{"compound": "C₁₆H₈Br₂P₂O₂", "space_group": "P2₁/c", "method": "r2SCAN+D3(BJ)", "remark": "doubtful: the cells may differ in a second way, such as a distortion that only some of them made, so their differences needn't come from the stated change", "unit cell volume [Å³]": 702.4, "number of atoms in the cell": 60}
{"compound": "Ti4TaCu3", "space_group": "P4/mmm", "method": "MACE-MPA-0 (machine-learned potential)", "unit cell volume [Å³]": 122.5, "number of formula units Z": 1}